Computed values

Li3MoO4 in I-42m
functional: r²SCAN
total magnetic moment per atom: 0.00 μ_B/atom

monoclinic TlSrTiCl6 in Cc
functional: r2SCAN+U+rVV10
total magnetic moment per atom: 0.11 μ_B/atom

tetragonal Rb2O in P4_2/mnm
functional: r2SCAN+rVV10
total magnetic moment per atom: 0.00 μ_B/atom

V2MoS5Te in P3m1
functional: LDA
total magnetic moment per atom: 0.14 μ_B/atom